Formula & Space group & System & Method & Result \\
\hline
trigonal Pb$_{2}$Cs$_{2}$Si$_{2}$O$_{7}$ & P$\bar{3}$m1, No. 164 & - & r2SCAN & electron mass (in the ab plane) 0.46 m_e; electron mass (along c) 1.8 m_e \\
tetragonal Sr$_{8}$Sb$_{5}$I & I$\bar{4}$, No. 82 & 121Sb Mössbauer spectrum & r2SCAN+rVV10 & mean isomer shift against InSb 1.47 mm/s \\
Rb2V3F8 & C2/m & - & r2SCAN+U shifted to the HSE06 gap & refractive index at long wavelengths 1.47; electronic permittivity 2.15; refractive index at 589 nm 1.48; birefringence at long wavelengths 0.006; birefringence at 589 nm 0.007; Abbe number 60 \\
hexagonal AlInO$_{3}$ & P6$_{3}$/mmc, No. 194 & In-on-Al antisite defect, at the defect's most favorable μ limit & r2SCAN with HSE06 band edges & formation energy with Fermi level at valence band top (charge 0) 0.48 eV \\
trigonal Sr$_{2}$BaTe$_{3}$ & P$\bar{3}$m1, No. 164 & at a temperature of 300 K & r2SCAN+rVV10 & frequency below which heat is carried in 100 nm grains (50%) 62 cm-1; frequency below which heat is carried in 100 nm grains (90%) 92 cm-1 \\
orthorhombic Pd$_{9}$Co$_{4}$Ti$_{11}$ & Cmmm, No. 65 & - & r2SCAN & mean Bader basin volume (Ti) 10.1 Å³; mean Bader basin volume (Co) 14.8 Å³; mean Bader basin volume (Pd) 20.0 Å³ \\
orthorhombic trinickel phosphide & Cmcm, No. 63 & - & r2SCAN & interband ε2 (3 eV) 12; interband ε2 (5 eV) 7.0 \\
E-type Ho$_{2}$Si$_{2}$O$_{7}$ & Pnma, No. 62 & - & r2SCAN & rms displacement along one axis at 298 K (Ho) 0.065 Å; rms displacement along one axis at 298 K (Si) 0.062 Å; rms displacement along one axis at 298 K (O) 0.082 Å \\
orthorhombic BaSbO$_{2}$Cl & Cmcm, No. 63 & holes & HSE06 + SOC & Seebeck coefficient at 600 K (doping 1e+18 per cm³) 735 μV/K; Seebeck coefficient at 600 K (doping 1e+19 per cm³) 537 μV/K; Seebeck coefficient at 600 K (doping 1e+20 per cm³) 338 μV/K; Seebeck coefficient at 600 K (doping 1e+21 per cm³) 141 μV/K \\
orthorhombic TaCuRb$_{2}$Se$_{4}$ & Fddd, No. 70 & Dy replacing Cu & r2SCAN+rVV10 with HSE06 band edges & zero phonon line (electron capture at charge +1) 1.69 eV; relaxation energy (electron capture at charge +1) 0.18 eV; emission peak if radiative (electron capture at charge +1) 1.51 eV; emission width at 300 K (electron capture at charge +1) 0.23 eV \\
InAl4P5 & R3m & at 3 GPa & HSE06 & calculated band gap 1.67 eV \\
monoclinic MoRe$_{2}$Te$_{6}$ & C2/m, No. 12 & - & r2SCAN+rVV10 & density of states within about 0.2 eV of the Fermi level 0.604 states/eV per atom \\